{"compound": "Cu₂AgZn", "space_group": "P4/mmm, no. 123", "method": "r2SCAN+rVV10", "mean density of states in a window of roughly ±0.2 eV centred on E_F [states/eV per atom]": 0.274}
{"compound": "FrLi₅(BO₃)₂", "space_group": "C2/c, no. 15", "method": "r2SCAN with spin–orbit coupling", "spin-splitting energy ΔE (VB) [meV]": 0.00, "valence-band spin-splitting strength α_v [eV Å]": 0.00, "conduction-band spin splitting [meV]": 0.00, "spin-splitting parameter α of the conduction band [eV Å]": 0.00}
{"compound": "Zr₃Si", "space_group": "P4₂/n, no. 86", "system": "spin polarization neglected", "method": "r2SCAN meta-GGA", "mean atomic volume [A^3/atom]": 21}
{"compound": "Sn4Bi2Sb", "space_group": "R-3m", "method": "r2SCAN+rVV10", "remark": "metallic, and in good metals electrons carry most of the heat", "B/G": 1.75, "speed of longitudinal sound waves [km/s]": 3.23, "shear wave velocity [km/s]": 1.84, "mean sound velocity v_m [km/s]": 2.04, "T_Debye [K]": 195, "κ_L,min [W/(m·K)]": 0.40}
{"compound": "ordered Hf₀.₁₂₅Ti₀.₈₇₅ (202̄1) surface", "space_group": "P6̄m2, no. 187", "method": "r2SCAN meta-GGA", "specific surface energy [J/m2]": 2.1}
{"compound": "ammonium trifluoroberyllate (NH₄BeF₃)", "space_group": "P2₁/c, no. 14", "system": "CB electrons", "method": "r2SCAN with spin–orbit coupling", "maximum PF/τ at room temperature [×10¹⁰ W/(m K² s)]": 3.3, "maximum PF/τ at 600 K [×10¹⁰ W/(m K² s)]": 9.5, "maximum PF/τ at 900 K [×10¹⁰ W/(m K² s)]": 17}
{"compound": "ordered Hf₀.₅Zr₀.₅O₂", "space_group": "Pc, no. 7", "system": "defect pair of a Ta-on-Hf substitution and a H interstitial defect (Ta_Hf–Hᵢ), compositionally ordered alloy", "method": "HSE06 hybrid DFT", "remark": "some electrons of Ta_Hf–H_i(-3) may be the host's own; some electrons of Ta_Hf–H_i(-5) may be the host's own; Ta_Hf–H_i(-5) may not be converged", "(3-/5-) defect level above the top of the valence band [eV]": 5.43, "(3-/5-) defect level below the bottom of the conduction band [eV]": 0.15}
{"compound": "BaPd₄P₂", "space_group": "Cmmm, no. 65", "method": "r2SCAN meta-GGA", "shear modulus G [GPa]": 22.6, "Young's modulus E [GPa]": 62.1, "Poisson's ratio (μ)": 0.37, "D_calc [g cm⁻³]": 7.72, "bulk modulus (K) [GPa]": 80.4, "universal anisotropy index (5G_V/G_R + K_V/K_R − 6)": 4.7}
{"compound": "Cs4FeO3", "space_group": "P-1", "method": "r2SCAN+U+rVV10", "second-order elastic constant C11 [GPa]": 48.5, "second-order elastic constant C12 [GPa]": 22.9, "second-order elastic constant C13 [GPa]": 20.1, "second-order elastic constant C22 [GPa]": 50.2, "second-order elastic constant C23 [GPa]": 22.8, "second-order elastic constant C33 [GPa]": 40.3}
{"compound": "LiEu2Ga7", "space_group": "P-4m2", "method": "PBE+U", "mean atomic volume [A^3/atom]": 21}
{"compound": "NaAgPuCl₅", "space_group": "C2/c, no. 15", "method": "r2SCAN+U", "E_form [eV atom⁻¹]": -1.8}
{"compound": "YAuZn₄", "space_group": "P6̄m2, no. 187", "method": "r2SCAN meta-GGA", "ε_2 at 0.5 eV excluding the intraband (Drude) term": 98, "ε_2 at 0.75 eV excluding the intraband (Drude) term": 57, "ε_2 at 1 eV excluding the intraband (Drude) term": 23, "ε_2 at 1.25 eV excluding the intraband (Drude) term": 20, "ε_2 at 1.5 eV excluding the intraband (Drude) term": 15, "ε_2 at 2 eV excluding the intraband (Drude) term": 16}
{"compound": "F-43m GaP(110) on Fd-3m Si(110)", "method": "r2SCAN+rVV10", "interface separation work (W_sep) [J/m2]": 2.81, "shortest cross-interface distance d_min [Å]": 2.27, "interface dipole [eV]": -0.16}
{"compound": "Sc8RhSn2", "space_group": "Immm", "method": "r2SCAN meta-GGA", "magnetization M [μB per atom]": 0.5}
{"compound": "lanthanum tritelluride (LaTe₃)", "space_group": "Cmcm, no. 63", "method": "r2SCAN with spin–orbit coupling", "remark": "The undoped crystal's own electrons and holes change the coefficient by 10 μV/K or more up to 10²¹ per cm³ at 300 K, up to 10²¹ at 600 K and up to 10²¹ at 900 K, and the second set's often at heavier doping and lower temperature too. Those values, of which some even have their sign reversed, hang on the overlap, and on giving electrons and holes the same relaxation time. r2SCAN can close a real gap. HSE06 gives these bands no gap", "undoped conductivity σ divided by scattering time τ at room temperature [×10¹⁸ per Ω m s]": 650, "undoped conductivity σ divided by scattering time τ at 600 K [×10¹⁸ per Ω m s]": 650, "undoped conductivity σ divided by scattering time τ at 900 K [×10¹⁸ per Ω m s]": 650}
{"compound": "Zr₂AgGa", "space_group": "Fm3̄m, no. 225", "method": "r2SCAN meta-GGA", "plasma frequency [eV]": 1.42, "√⟨v_F²⟩ [×10⁵ m/s]": 2.68, "ρ·λ [×10⁻¹⁶ Ω m²]": 71.3}
{"compound": "FeVF₆", "space_group": "Fm3̄m, no. 225", "method": "r2SCAN meta-GGA", "remark": "not the ground state; doubtful: the cells may be in different spin or electronic states, so their differences needn't come from the stated change", "frequency of the lowest Γ-point optical mode (negative values denote imaginary frequencies) [cm^-1]": -952.8}
{"compound": "Ca₃VN₃", "space_group": "Cmcm, no. 63", "method": "G0W0 from r2SCAN", "theoretical smallest direct gap from G0W0 with spin-orbit coupling [eV]": 1.67, "theoretical direct QP gap minus fundamental QP gap (G_0W_0, SOC included) [eV]": 0.00}
{"compound": "CaAg₆Ga₄", "space_group": "P6̄m2, no. 187", "method": "r2SCAN meta-GGA", "real relative permittivity (n² − k²) at 633 nm": -16, "imaginary part of the dielectric constant at a wavelength of 633 nm": 14}
{"compound": "CuFeV₂O₇", "space_group": "C2, no. 5", "method": "r2SCAN+U", "EFG V_zz (Cu) [×10²¹ V/m²]": 3.87, "asymmetry parameter of the electric field gradient at Cu": 0.19, "magnitude of e²qQ/h at the Cu site [MHz]": 20.6, "highest nuclear quadrupole resonance frequency of copper [MHz]": 10.3, "EFG V_zz (Fe) [×10²¹ V/m²]": 3.01, "asymmetry parameter of the electric field gradient at Fe": 0.01}
{"compound": "petedunnite (CaZnSi₂O₆)", "system": "vacancy on the Ca sublattice (VCa)", "method": "r2SCAN with HSE06 band edges", "remark": "further charges may be stable", "zero-phonon transition energy for electron capture by the q = -1 defect [eV]": 4.31, "d_FC (electron capture, initial charge state -1) [eV]": 1.46, "avg. phonon energy (e⁻ capture at q = -1) [meV]": 79, "lower-bound Huang-Rhys factor for capture of an electron by the defect with charge -1": 18.6, "classical ΔE_b for nonradiative electron capture at charge -1 [eV]": 1.39, "vertical emission energy for radiative electron capture by the -1 state [eV]": 2.85}
{"compound": "KLiCdS2", "space_group": "P2/c", "method": "MACE-MPA-0 (machine-learned potential)", "K_0 [GPa]": 14}
{"compound": "PdPtSi", "space_group": "P6̄2m, no. 189", "method": "r2SCAN meta-GGA", "plasma frequency [eV]": 3.84, "√⟨v_F²⟩ [×10⁵ m/s]": 6.86, "ρ·λ [×10⁻¹⁶ Ω m²]": 23.5, "minimum plasma energy ħω_p [eV]": 3.65, "largest principal plasma frequency [eV]": 4.19, "product of resistivity and electron mean free path along the most favourable axis [×10⁻¹⁶ Ω m²]": 18.7}
{"compound": "Zr₆CuC₄", "space_group": "Cmcm, no. 63", "method": "r2SCAN meta-GGA", "spectral reflectance R(λ) at 450 nm [%]": 42, "spectral reflectance R(λ) at 550 nm [%]": 41, "spectral reflectance R(λ) at 633 nm [%]": 43, "spectral reflectance R(λ) at 650 nm [%]": 44}